When PbAu₂F₈ in I422 is calculated with r2SCAN meta-GGA, the volume is 16.8 Å³ per atom.